PET-OMAD-S (machine-learned potential) predicts that cubic Bi3In4Sb [#215] has a mean linear thermal expansion coefficient at 300 K of 3.277 10⁻⁶/K, a mean Grüneisen parameter at 300 K of 0.337, a heat capacity at constant pressure at 300 K of 195.28 J/(mol K) and an entropy at 298.15 K of 393.92 J/(mol K).